Computed values

Task: estimate the r2SCAN+rVV10 result for SrMgSbBr (R-3m).
Answer: number of electrons in occupied 5s states per Sb atom 1.8, centroid of the occupied Sb 5s PDOS (E_VBM = 0) -8.51 eV, number of electrons in occupied 5p states per Sb atom 5.0, centroid of the occupied Sb 5p PDOS (E_VBM = 0) -1.51 eV, number of electrons in occupied 4p states per Br atom 5.7 and centroid of the occupied Br 4p PDOS (E_VBM = 0) -3.62 eV

Q: What does r2SCAN+rVV10 give for C13H9CoNO5 (Imma, no. 74)?
A: The number of electrons in occupied 2p states per C atom is 2.5, the centroid of the occupied C 2p PDOS (E_VBM = 0) is -6.36 eV, the number of electrons in occupied 2p states per O atom is 4.7 and the centroid of the occupied O 2p PDOS (E_VBM = 0) is -4.89 eV.

Q: What does DFT-r2SCAN give for Sc4Ir3In (P4/mmm, no. 123)?
A: The number of electrons in occupied 5p states per In atom is 2.6 and the E_F-referenced center of mass of the occupied In 5p partial DOS is -2.84 eV.

Q: What does DFT-r2SCAN give for EuEr2S4 (Pnma, no. 62)?
A: The number of electrons in occupied 5d states per Eu atom is 1.3, the number of electrons in occupied 4f states per Eu atom is 6.9, the centroid of the occupied Eu 4f PDOS (E_VBM = 0) is -0.08 eV, the number of electrons in occupied 5d states per Er atom is 1.8, the number of electrons in occupied 3p states per S atom is 4.7 and the centroid of the occupied S 3p PDOS (E_VBM = 0) is -3.84 eV.

Task: estimate the DFT-r2SCAN result for Sc6Rh2Sn (Immm, no. 71).
Answer: number of electrons in occupied 5p states per Sn atom 3.4 and E_F-referenced center of mass of the occupied Sn 5p partial DOS -2.68 eV

Q: What does DFT-r2SCAN give for Zr5AlSb3 (P63/mcm, no. 193)?
A: The number of electrons in occupied 4d states per Zr atom is 3.3, the E_F-referenced center of mass of the occupied Zr 4d partial DOS is -2.16 eV, the number of electrons in occupied 3p states per Al atom is 2.2, the E_F-referenced center of mass of the occupied Al 3p partial DOS is -2.78 eV, the number of electrons in occupied 5s states per Sb atom is 1.5 and the E_F-referenced center of mass of the occupied Sb 5s partial DOS is -10.41 eV.

Task: estimate the DFT-r2SCAN result for K3LiIrO4 (C2/c).
Answer: number of electrons in occupied 3p states per K atom 5.9, centroid of the occupied K 3p PDOS (E_VBM = 0) -13.55 eV, number of electrons in occupied 5d states per Ir atom 6.6, centroid of the occupied Ir 5d PDOS (E_VBM = 0) -3.75 eV, number of electrons in occupied 2p states per O atom 5.1 and centroid of the occupied O 2p PDOS (E_VBM = 0) -2.95 eV

Q: What does DFT-r2SCAN give for Hf4SiC2S (P-6m2, no. 187)?
A: The number of electrons in occupied 3p states per S atom is 4.6 and the E_F-referenced center of mass of the occupied S 3p partial DOS is -5.55 eV.

Q: What does DFT-r2SCAN give for Fe5ZnGa2 (I4/mmm, no. 139)?
A: The number of electrons in occupied 4p states per Ga atom is 2.9 and the E_F-referenced center of mass of the occupied Ga 4p partial DOS is -4.03 eV.

Task: estimate the r2SCAN+U result for CsRb2NpCl6 (P21/c, no. 14).
Answer: number of electrons in occupied 5p states per Cs atom 6.0, centroid of the occupied Cs 5p PDOS (E_VBM = 0) -8.17 eV, number of electrons in occupied 4p states per Rb atom 6.0, centroid of the occupied Rb 4p PDOS (E_VBM = 0) -10.77 eV, number of electrons in occupied 6d states per Np atom 1.7 and number of electrons in occupied 5f states per Np atom 4.2

Q: What does DFT-r2SCAN give for LiBaAgAs2 (I-4m2, no. 119)?
A: The number of electrons in occupied 5p states per Ba atom is 6.0, the E_F-referenced center of mass of the occupied Ba 5p partial DOS is -14.10 eV, the number of electrons in occupied 4d states per Ag atom is 9.8, the E_F-referenced center of mass of the occupied Ag 4d partial DOS is -5.31 eV, the number of electrons in occupied 4s states per As atom is 1.7 and the E_F-referenced center of mass of the occupied As 4s partial DOS is -11.15 eV.

Task: estimate the DFT-r2SCAN result for Pd2Au8In (C2/m).
Answer: number of electrons in occupied 5p states per In atom 2.4 and E_F-referenced center of mass of the occupied In 5p partial DOS -4.55 eV

Q: What does DFT-r2SCAN give for CsTlSiF6 (P312, no. 149)?
A: The number of electrons in occupied 3p states per Si atom is 0.6, the centroid of the occupied Si 3p PDOS (E_VBM = 0) is -4.74 eV, the number of electrons in occupied 2p states per F atom is 5.7 and the centroid of the occupied F 2p PDOS (E_VBM = 0) is -2.77 eV.

Q: What does r2SCAN+rVV10 give for Cs5PtBi2 (R-3m, no. 166)?
A: The number of electrons in occupied 5p states per Cs atom is 6.0, the E_F-referenced center of mass of the occupied Cs 5p partial DOS is -10.21 eV, the number of electrons in occupied 5d states per Pt atom is 9.3, the E_F-referenced center of mass of the occupied Pt 5d partial DOS is -1.94 eV, the number of electrons in occupied 6s states per Bi atom is 1.8 and the E_F-referenced center of mass of the occupied Bi 6s partial DOS is -9.97 eV.

Task: estimate the DFT-r2SCAN result for RbSrInO3 (Cmcm, no. 63).
Answer: number of electrons in occupied 4p states per Rb atom 5.9, centroid of the occupied Rb 4p PDOS (E_VBM = 0) -10.19 eV, number of electrons in occupied 5s states per In atom 0.6, centroid of the occupied In 5s PDOS (E_VBM = 0) -4.05 eV, number of electrons in occupied 5p states per In atom 0.8 and centroid of the occupied In 5p PDOS (E_VBM = 0) -2.14 eV

Q: What does r2SCAN+rVV10 give for RaRuCl6 (C2/c, no. 15)?
A: The number of electrons in occupied 4d states per Ru atom is 6.3, the centroid of the occupied Ru 4d PDOS (E_VBM = 0) is -3.35 eV, the number of electrons in occupied 3p states per Cl atom is 5.4 and the centroid of the occupied Cl 3p PDOS (E_VBM = 0) is -2.67 eV.